Within DFT (PBEsol), Ba2Sc2O5 (C2/m) is found to have a unit cell volume of 291.2 Å³ and a number of formula units Z of 2.
GdInS₂ (No. 166) was studied in MS-B86bl, where its cell volume (hexagonal axes) equals 321.2 Å³ and its number of atoms in the cell equals 12.
NbRu₄Al (No. 216) was studied in DFT-LDA, where its cell volume equals 351.8 Å³ and its number of atoms in the cell equals 24.
Within DFT (r2SCAN), Sr₂Y₂NaAgSe₆ (No. 38) is found to have a unit-cell volume (Z = 2) of 631.1 Å³.
TiRh2Si (Fmmm) was studied in hybrid DFT (HSE06), where its unit cell volume equals 215.1 Å³, its number of atoms in the cell equals 16 and its volume per atom equals 13.44 Å³.
WSTe (No. 164) was studied in PET-MAD-S 1.6+D3(BJ) (machine-learned potential), where its volume of the conventional unit cell equals 129.0 Å³ and its number of atoms in the cell equals 6.
Within DFT (r2SCAN), Ba2Gd5Bi2Te5 (I4/mmm) is found to have a conventional cell volume (Z = 2) of 963.5 Å³.
Within rigid-ion Morse (force field), ZrTiSi2O8 (I-4) is found to have a conventional cell volume of 238.9 Å³ and a number of formula units Z of 2.
Within vdW-DF-C09, spinel ZnIn2O4 (Fd-3m) is found to have a unit cell volume of 724.2 Å³, a number of atoms in the cell of 56 and a volume per atom of 12.93 Å³.
SnMoTe₄ (No. 10) was studied in rev-vdW-DF2, where its conventional cell volume equals 172.3 Å³ and its number of atoms in the cell equals 6.
Within DFT (PBEsol), TaC (No. 194) is found to have a unit-cell volume (Z = 2) of 51.63 Å³ and a volume per atom of 12.91 Å³.
Within DFT (PBEsol), ScV₄Pt₅ (No. 83) is found to have a unit cell volume of 143.7 Å³ and a number of atoms in the cell of 10.
Within PET-MAD-S 1.6 (machine-learned potential), In₂Al₃As₄Bi (No. 119) is found to have a unit cell volume of 535.9 Å³ and a number of atoms in the cell of 20.
Within PET-OMat-S (machine-learned potential), Ca₅Zn₄Ge (No. 123) is found to have a unit-cell volume of 249.0 Å³, a number of atoms in the cell of 10 and a volume per atom of 24.90 Å³.
LuAsO4 (I41/amd) was studied in DFT (r2SCAN), where its conventional cell volume equals 301.7 Å³ and its number of atoms in the cell equals 24.
Rb₂NaAgTiTe₄ (No. 21) was studied in MACE-MPA-0+D3(BJ) (machine-learned potential), where its unit cell volume equals 638.6 Å³ and its number of atoms in the cell equals 18.
Within DFT (r2SCAN), LiAc2TaO6 (C2/m) is found to have a cell volume (Z = 2) of 266.4 Å³ and a volume per atom of 13.32 Å³.
K3Sc3Se2STe3 (Cm) was studied in r2SCAN+SOC, where its unit cell volume (Z = 2) equals 687.2 Å³ and its volume per atom equals 28.63 Å³.
Within DFT (r2SCAN), B7AlAs2Sb6 (Pm) is found to have a unit cell volume (Z = 1) of 292.9 Å³.
Within EAM (force field), PtNi2Cu4 (R3m) is found to have a volume of the conventional unit cell (hexagonal axes) of 249.3 Å³ and a number of formula units Z of 3.
Na₇CuCl₈ (No. 225) was studied in r2SCAN+rVV10, where its volume of the unit cell equals 1325 Å³ and its number of formula units Z equals 4.
NaLiGeS3 (P31) was studied in r2SCAN+rVV10, where its unit cell volume (18 atoms) equals 403.2 Å³.
Within rev-vdW-DF2, NiO (No. 129) is found to have a conventional cell volume of 41.47 Å³ and a number of atoms in the cell of 4.
Within DFT (r2SCAN), VPt₈ (No. 139) is found to have a cell volume (18 atoms) of 269.5 Å³.
chalcopyrite BeSiN₂ was studied in DFT (r2SCAN), where its unit cell volume (16 atoms) equals 133.1 Å³ and its volume per atom equals 8.320 Å³.
Within hybrid DFT (HSE06), YPd₃Au₂ (No. 65) is found to have a cell volume (Z = 2) of 225.3 Å³ and a volume per atom of 18.77 Å³.
Within PBEsol+SOC, TaRh (No. 51) is found to have a unit cell volume (12 atoms) of 184.6 Å³.
Within DFT (r2SCAN), SrNbNO2 (I4/mcm) is found to have a unit cell volume (Z = 4) of 260.4 Å³.
TiRu₇ (No. 42) was studied in DFT (r2SCAN), where its volume of the conventional unit cell (32 atoms) equals 438.5 Å³.
Sc₂Fe₃RuC₂P₂ (No. 8) was studied in DFT (r2SCAN), where its unit cell volume equals 242.4 Å³ and its number of formula units Z equals 2.
TaSi4C5 (P3m1) was studied in DFT (r2SCAN), where its unit cell volume (Z = 1) equals 111.4 Å³ and its volume per atom equals 11.14 Å³.
Within DFT (r2SCAN), Ag3Cl2F (I4/mmm) is found to have a unit-cell volume (Z = 2) of 231.1 Å³.